First-principles data

The (001) surface plane of LaPd₄In₂ (I4/mmm) (a half-occupied layer of In termination above LaPd₄) was studied in r²SCAN, where its tensile surface stress averaged over directions equals 0.1 N/m.
Within r²SCAN, Mn₂CoPo₃ (P6₃/mcm) is found to have a magnetisation μ0M in r2SCAN of 0.00 T.